DFT results

With r²SCAN, we obtain for the Ba3(PO4)2 (01-12) surface (R-3m) (BaO termination above O, from the bulk band edges) a surface ionization potential of 5.52 eV.
Calculations on the LiBS2O8 (0 0 1) surface (Pc) (a half layer of O termination above O, a half layer of O and S, from the bulk band edges) with HSE06 yield a surface ionization potential of 10.90 eV.
With HSE06, we obtain for the β-CaB4O7 (1 0 0) surface (a half layer of CaO termination above B, from the bulk band edges) a surface ionization potential of 6.43 eV.
With HSE06, we obtain for the (110) surface of monoclinic AlNbO4 (C2/m) (10.7 Å film) a surface ionization potential of 8.13 eV.
Calculations on the (110) surface of zinc-blende CdSe (F-43m) with r2SCAN+rVV10 yield a surface ionization potential of 5.97 eV. Experimentally, CdSe (phase not stated) has a surface ionisation energy of 6.62 eV (single crystal, (110) face, 1x1 surface).
With r2SCAN+rVV10, we obtain for the Ca3SbP (1 1 0) surface (Pm-3m) a surface ionization potential of 2.72 eV.
With r2SCAN+rVV10, we obtain for the RbBaTaS4 (1 0 0) surface (Pnma) (S (out of BaS) termination above Ba, from the bulk band edges) a surface ionization potential of 4.81 eV.
With r²SCAN, we obtain for the KInO2 (10-14) surface (R-3m) a surface ionization potential of 4.50 eV.
Calculations on the SrSnSiO5 (1 0 0) surface (C2/c) (O termination above O and SrSnSiO, from the bulk band edges) with r²SCAN yield a surface ionization potential of 6.91 eV.
With HSE06, we obtain for the (11-20) surface of Ni2InSbO6 (R3) (ending in O over O, O and Ni2InSb, from the bulk band edges) a surface ionization potential of 8.07 eV.
With r2SCAN+U, we obtain for the (010) surface of SrMnO3 (C2221) (ending in half a plane of Sr2O2 over 2 O, from the bulk band edges) a surface ionization potential of 4.92 eV.
Calculations on the MgHg2CdS4 (1 1 0) surface (I-42m) (Hg2S2 termination above MgCdS2, from the bulk band edges) with r2SCAN+rVV10 yield a surface ionization potential of 6.44 eV.